{"formula": "Ba2AgSb", "sg": "Fm-3m", "xc": "LDA", "volume of the unit cell (Z = 4) [Å³]": 526.2}
{"formula": "Sr2Al7GaS14", "sg": "P1", "xc": "r2SCAN", "unit cell volume [Å³]": 586.2, "number of formula units Z": 1}